r2SCAN with HSE06 band edges run on Cs3Y(PO4)2 in P21, #4, vacant Cs site, site 2a at 0.01 0 0.3 (remark: further charges may be stable) finished: ε(−/0) − E_v = 1.53 eV, E_c − ε(−/0) = 4.73 eV
PBEsol run on In2H2I3Br in Fmm2, #42 finished: harmonic average of the effective mass of holes over crystal directions = 0.344 m0